Computed values

At the PET-OMat level, MnMo2O7 (#148) shows an isochoric thermal pressure coefficient γV (ML potential, 300 K) of 0.50 MPa/K.